DFT results

## SrGd2O4 in Pnma, at 300 K
r2SCAN results
frequency ω at which the normalized cumulative κL reaches 50%: 56 cm-1
frequency ω at which the normalized cumulative κL reaches 90%: 146 cm-1